Calculated properties

PBE predicts that Ir1 Ta1 [Pmma, No. 51] has a conventional cell volume (12 atoms) of 193.6 Å³ and a volume per atom of 16.13 Å³.

PBEsol gives Hf2 O8 Si1 Ti1 [P2, No. 3] a conventional cell volume (Z = 1) of 142.0 Å³.

r2SCAN predicts that Ge5 Mn6 Si1 Ta3 Ti3 [Amm2, No. 38] has a conventional cell volume (36 atoms) of 540.7 Å³.

r²SCAN+U predicts that Bi2 Co1 Mn1 O6 [R3, No. 146] has a conventional cell volume (hexagonal axes, Z = 3) of 361.5 Å³.

PBE gives zinc-blende CdTe [F-43m] a conventional cell volume of 290.0 Å³ and a number of atoms in the cell of 8.

r2SCAN gives N2 Ta3 [I4/mmm, No. 139] a conventional cell volume of 121.5 Å³ and a number of formula units Z of 2.

PBE gives Co1 Ni1 Si8 V2 [C2/m, No. 12] a conventional cell volume (24 atoms) of 338.5 Å³ and a volume per atom of 14.10 Å³.

optPBE-vdW gives ordered GaP0.25As0.75 [Pm, No. 6] a conventional cell volume (8 atoms) of 186.0 Å³ and a volume per atom of 23.25 Å³.

PBEsol gives Ga4 La1 Mg1 [F-43m, No. 216] a conventional cell volume (Z = 4) of 482.9 Å³ and a volume per atom of 20.12 Å³.

PBEsol gives Cd6 S1 Se2 Te3 [C2/m, No. 12] a conventional cell volume of 583.0 Å³, a number of atoms in the cell of 24 and a volume per atom of 24.29 Å³.

vdW-DF3-opt1 predicts that scheelite-type ScVO4 [I41/a] has a conventional cell volume of 248.0 Å³ and a number of formula units Z of 4.

PBEsol predicts that Hf2Ni2SiGe [P-4m2] has a conventional cell volume (6 atoms) of 96.04 Å³.

PET-MAD-S 1.6 (machine-learned potential) predicts that Cu6 Mo1 S4 Se4 Sn1 [Imm2, No. 44] has a conventional cell volume of 673.3 Å³ and a number of atoms in the cell of 32.

PBE predicts that As2 Ga1 Li1 Na2 [Cmce, No. 64] has a conventional cell volume of 1023 Å³ and a number of atoms in the cell of 48.

r2SCAN predicts that Ga2 Gd3 In1 Mg3 [P-62m, No. 189] has a conventional cell volume of 214.9 Å³, a number of atoms in the cell of 9 and a volume per atom of 23.88 Å³.

r²SCAN+D3(BJ)-ATM gives Zr2Pt2GaBi [I-42d] a conventional cell volume of 508.0 Å³ and a number of atoms in the cell of 24.